Calculations on Ni9Cd3CN2 (P-3m1) with HSE06 hybrid DFT yield a computed band gap of 0.00 eV.
With r2SCAN meta-GGA, we obtain for Ca3Rh3Si2 (Pnma) a N(EF) of 0.46 per eV per atom.
Calculations on BiInTeS2 (P21/m) with r2SCAN shifted to the HSE06 gap+SOC yield a computed onset–gap separation (E_onset − E_gap) of 0.11 eV, an E_onset (direct absorption, α = 10/μm) of 1.75 eV, a 589 nm absorption coefficient due to k-conserving transitions of 27 per μm and a maximum theoretical PV efficiency for a 0.5-micrometer-thick absorber (direct absorption only) of 27.5 %.
With r2SCAN meta-GGA, we obtain for Au7Al5 (C2/m) a cell volume per atom of 16.8 A^3/atom.
Calculations on a Sr–Ti defect pair (Sr_Hf–Ti_Hf) in monoclinic HfO2 with HSE06 hybrid DFT yield an association energy (positive = bound) for Fermi level in the middle of the gap of 0.49 eV and an association energy (positive = bound) for Fermi level at the conduction band minimum of -0.58 eV.
With r2SCAN meta-GGA, we obtain for RbBiBe2F8 (R32) a 2p-projected electron count per F site in the occupied bands of 5.6 and a centre of gravity of the occupied F 2p states with respect to the top of the valence band of -2.20 eV.
Calculations on Ti2CrIr2CuAl2 (P-4m2) with r2SCAN meta-GGA yield a largest local spin moment inside an integration sphere of 2.55 Bohr magnetons.
Calculations on Zr2Cu2P3 (P-1) with HISS yield a mean density of states in a window of roughly ±0.4 eV centred on EF of 0.266 states/eV per atom.
With DFT-LDA, we obtain for HfCo4Zn2Ge (P4/mmm) a computed band gap of 0.00 eV.
Calculations on holes in the valence band of Sr2ZnSbP (Cmc21) with r2SCAN+SOC (remark: The undoped crystal's own electrons and holes change the coefficient by 10 μV/K or more up to 10¹⁸ per cm³ at 600 K and up to 10¹⁹ at 900 K, and the second set's often at heavier doping and lower temperature too. Those values hang on the gap, and on giving electrons and holes the same relaxation time. r2SCAN usually makes a gap too narrow. HSE06 gives these bands a gap of 0.62 eV) yield a maximum S²σ/τ at 300 K of 3.0 ×10¹⁰ W/(m K² s), a maximum S²σ/τ at 600 K of 8.0 ×10¹⁰ W/(m K² s) and a maximum S²σ/τ at 900 K of 14 ×10¹⁰ W/(m K² s).
With r2SCAN meta-GGA, we obtain for Ir5ZnGa4 (P4/mmm) a colour parameter L* of 74, a CIELAB a* of 2, a b* coordinate in CIELAB colour space of 2 and a C* of 2.
With r2SCAN+rVV10 with HSE06 band edges, we obtain for antisite S on the Se sublattice (S_Se) in As2SeS2 (P21/c) (at the chemical potential limit most favorable to the defect) a ΔHf (EF = E_VBM + Eg/2) of 0.04 eV.
Calculations on ordered Hf2In0.5Al0.5C (P-6m2) with r2SCAN meta-GGA yield a product of resistivity and electron mean free path along the least favourable axis of 58.7 ×10⁻¹⁶ Ω m².
With r2SCANh, we obtain for BaV2O6·H2O (P212121) (on the r2SCAN structure) a computed band gap of 4.41 eV.
With r2SCAN meta-GGA, we obtain for YSc2MgGa4 (R-3m) a 4p-projected electron count per Ga site in the occupied bands of 2.4 and an occupied Ga 4p band centre relative to EF of -2.61 eV.
Calculations on Ca3CoAl4O10 (Pca21) with HSE06 hybrid DFT yield a computed minimum direct band gap of 3.96 eV.
With r2SCAN meta-GGA, we obtain for substitutional Re on the Si site (Re_Si) in β-MoSi2 (1 of 18 replaced) an energy of substitution of 3.21 eV.
With r2SCAN meta-GGA, we obtain for Mn2TiSe4 (Cm) a shear modulus of 28 GPa and an E of 71 GPa.
Calculations on Fe3Pt2Ni (C2/m) with HSE12s yield a mean density of states in a window of roughly ±0.2 eV centred on EF of 0.326 states/eV per atom, a spin polarisation in the vicinity of the Fermi level of -32.89 % and a max. atomic spin moment ms of 3.528 Bohr magnetons.
Calculations on amorphous Al-Ta-La-O (cation ratio Al:Ta:La = 41:32:27) with r2SCAN meta-GGA (remark: a learned potential made the glass) yield a static dielectric constant ε0 of 14.706.
Calculations on Er5Si3 (P63/mcm) with r2SCAN meta-GGA yield a λep of 0.30, a partial λ of the lowest three phonon branches relative to λ_tot of 25 %, a superconducting transition temperature neglecting 4f magnetic moments of 0.00 K, a Tc (anisotropic gap, no 4f moments) of 0.00 K, an electronic specific heat coefficient γ including electron-phonon enhancement of 11 mJ/(K² mol of formula units) and a D(EF) including both spins of 0.47 per eV per atom.
Calculations on TiTaNi4 (P4/mmm) with r2SCAN meta-GGA yield a cell volume per atom of 12.6 A^3/atom.
With r2SCAN+SOC, we obtain for Mn3GaN (Pm-3m) a mL(N) with spins along the c direction of -0.003 Bohr magnetons and a μ_orb of N (spins ∥ a) of 0.000 Bohr magnetons.
With r2SCAN+rVV10, we obtain for Pm-3m ScAl3(110) on F-43m SiGe(110) (remark: this method failed a lab check: work of separation) a work of separation of 2.49 J m-2.
With r2SCAN+rVV10, we obtain for a (0001) slab of BiSb (R3m) an E_surf of 0.37 J m-2.
With r2SCAN meta-GGA, we obtain for VMn4Ga3 (P4/mmm) a vanadium 3d density of states at the Fermi energy per eV per vanadium atom of 0.25, a manganese 3d density of states at the Fermi energy per eV per manganese atom of 0.35, a gallium 4s density of states at the Fermi energy per eV per gallium atom of 0.042 and a gallium 4p density of states at the Fermi energy per eV per gallium atom of 0.18.
Calculations on substitutional S on the Cl site (S_Cl) in Sm(SeO3)Cl (Pnma) with DD-RSH-CAM (remark: further charges may be stable; 4f levels left out) yield a transition level ε(0/-1) measured from the VBM of 3.91 eV and a transition level ε(0/-1) measured down from the CBM of 4.02 eV.
Calculations on Hf4NiZn (P4/mcc) with r2SCAN meta-GGA yield a hafnium 5d density of states at the Fermi energy per eV per hafnium atom of 1.41, a nickel 3d density of states at the Fermi energy per eV per nickel atom of 0.34 and a zinc 3d density of states at the Fermi energy per eV per zinc atom of 0.023.
With r2SCAN meta-GGA, we obtain for TiNbAlB6 (P-6m2) a shear modulus of 215 GPa and an E of 504 GPa.
Calculations on ordered Hf1.5Ti0.5RuPtSb2 (C2) with DFT (PBEsol) yield an electron effective mass m* of 0.57 mₑ.
Calculations on La3YP4 (Cmmm) with r2SCAN+rVV10 yield an absorptance averaged over the solar spectrum in the opaque limit of 65 %, a daylight transmittance of a 10 nm film of 47 %, a width of the energy range where the principal components of Re ε differ in sign of 0.00 eV and a ⟨ε2^inter⟩ (800–2500 nm) of 9.3.
Calculations on Pt2GaSi (Pmmn) with r2SCAN meta-GGA yield a reflection dip wavelength λ_dip of 690 nm and a reflectance at the local minimum of the reflection spectrum of 49 %.